Calculations on Ga4V2O9 in P-3c1 (at 600 K) with r2SCAN+U yield a median mean free path (MFP) of heat-conducting phonons of 8.8 nm, a median heat-carrier speed of 3.8 km s⁻¹ and a τ_median of heat-conducting phonons of 2.0 ps.